DFT results

Pd14CuGa (Amm2) by r2SCAN => ρλ along the worst axis 16.8 ×10⁻¹⁶ Ω m², current spin polarization 6 %
SiSeBr (P2/m) by r²SCAN+rVV10 => energy separation between the two highest valence bands 0.71 eV